DFT results

dizirconium silicide (Zr2Si) (I4/mcm) (+2.4% [110] uniaxial strain) was studied in v2-sregTM, where its DOS within ~0.2 eV of EF equals 0.492 states/eV per atom.
Within mBEEF, YNiP (yttrium nickel phosphide) (P63/mmc) is found to have a DOS within ~0.2 eV of EF of 0.470 states/eV per atom.
Within r²SCAN, VHfCN (R3m) is found to have a DOS within ~0.2 eV of EF of 0.440 states/eV per atom and a mean magnitude of the group velocity on the Fermi surface of 4.076 10⁵ m/s.
Within HSEsol, intermetallic Ir2TiAl4 (R-3m) (cell parameters taken from Ir2CuAl4) is found to have a DOS within ~0.2 eV of EF of 0.216 states/eV per atom.